Calculated properties

Formula, Symmetry, Functional, "αV/3 at 300 K (r2SCAN, full QHA) [×10⁻⁶ K⁻¹]", Percentage of the positive CTE contribution offset by negative-Grüneisen modes at 300 K (r2SCAN) [%], "Absolute deviation of the average CLTE at 300 K from 17 × 10⁻⁶/K, calculated with r²SCAN [×10⁻⁶ K⁻¹]"
rhombohedral KErO2, R-3m, DFT-r2SCAN, 13.1, 0.00, 4.7